Computed values

We ran r²SCAN on BaLaAlO$_{4}$ (P2$_{1}$/m) and found that its mean atoms-in-molecules (AIM) charge on Ba is 1.60 e, its mean atoms-in-molecules (AIM) charge on La is 2.11 e, its mean atoms-in-molecules (AIM) charge on Al is 2.53 e and its mean atoms-in-molecules (AIM) charge on O is -1.56 e.

When CoIn3 (Pnma) is calculated with r²SCAN, the mean atoms-in-molecules (AIM) charge on Co is -0.48 e and the mean atoms-in-molecules (AIM) charge on In is 0.16 e.

We ran r²SCAN on K$_{3}$Sm$_{2}$HoO$_{6}$ (C2/m) and found that its mean atoms-in-molecules (AIM) charge on K is 0.81 e, its mean atoms-in-molecules (AIM) charge on Sm is 2.10 e, its mean atoms-in-molecules (AIM) charge on Ho is 2.12 e and its mean atoms-in-molecules (AIM) charge on O is -1.46 e.

When Pd14AgBi (P4/mmm) is calculated with r²SCAN, the mean atoms-in-molecules (AIM) charge on Pd is -0.06 e, the mean atoms-in-molecules (AIM) charge on Ag is 0.15 e and the mean atoms-in-molecules (AIM) charge on Bi is 0.75 e.

When Ba$_{2}$AgZn$_{4}$Ge$_{3}$ (P$\bar{4}$m2) is calculated with r²SCAN, the mean atoms-in-molecules (AIM) charge on Ba is 1.23 e, the mean atoms-in-molecules (AIM) charge on Ag is -0.39 e, the mean atoms-in-molecules (AIM) charge on Zn is 0.09 e and the mean atoms-in-molecules (AIM) charge on Ge is -0.81 e.

When ScMgRhIn$_{3}$ (Pmma) is calculated with r²SCAN, the mean atoms-in-molecules (AIM) charge on Sc is 1.48 e, the mean atoms-in-molecules (AIM) charge on Mg is 1.55 e, the mean atoms-in-molecules (AIM) charge on Rh is -1.59 e and the mean atoms-in-molecules (AIM) charge on In is -0.48 e.

When Mn$_{2}$Cu$_{3}$Ge (P6$_{3}$/mmc) is calculated with r²SCAN, the mean atoms-in-molecules (AIM) charge on Mn is 0.71 e, the mean atoms-in-molecules (AIM) charge on Cu is -0.32 e and the mean atoms-in-molecules (AIM) charge on Ge is -0.47 e.

We ran r²SCAN on VZrCuS₄ (Imma, #74) and found that its mean atoms-in-molecules (AIM) charge on Cu is 0.63 e, its mean atoms-in-molecules (AIM) charge on Zr is 2.15 e, its mean atoms-in-molecules (AIM) charge on V is 1.51 e and its mean atoms-in-molecules (AIM) charge on S is -1.07 e.